Computed values

formula  space group  system  functional  remark  result
SrLaAgS3  C2/m  -  hybrid DFT (HSE06)  -  calculated band gap E<sub>g</sub> 1.91 eV
orthorhombic Bi<sub>2</sub>OSe<sub>2</sub>  Cmc2<sub>1</sub>  electrons  r2SCAN+SOC  The undoped crystal's own electrons and holes change the coefficient by 10 μV/K or more up to 10¹⁸ per cm³ at 900 K, and the second set's often at heavier doping and lower temperature too. Those values hang on the gap, and on giving electrons and holes the same relaxation time. r2SCAN usually makes a gap too narrow. HSE06 gives these bands a gap of 0.79 eV  Seebeck coefficient at 900 K and a carrier concentration of 1e+18 cm⁻³ -271 uV/K; Seebeck coefficient at 900 K and a carrier concentration of 1e+19 cm⁻³ -290 uV/K; Seebeck coefficient at 900 K and a carrier concentration of 1e+20 cm⁻³ -150 uV/K; Seebeck coefficient at 900 K and a carrier concentration of 1e+21 cm⁻³ -100 uV/K
Cr4As3P  Pmm2  -  DFT (r2SCAN)  -  modulus of rigidity 62.0 GPa; Young's modulus of elasticity 156 GPa; Poisson's ratio 0.25; density 5.94 g/cm^3; bulk modulus (K) 106 GPa; universal elastic anisotropy (A<sub>U</sub>) 1.1
orthorhombic Hf<sub>2</sub>CuGe<sub>4</sub>  Cmcm  holes  r2SCAN+SOC  The undoped crystal's own electrons and holes change the coefficient by 10 μV/K or more up to 10²¹ per cm³ at 300 K, up to 10²¹ at 600 K and up to 10²¹ at 900 K, and the second set's often at heavier doping and lower temperature too. Those values hang on the overlap, and on giving electrons and holes the same relaxation time  Seebeck coefficient at 900 K and a carrier concentration of 1e+20 cm⁻³ 10 uV/K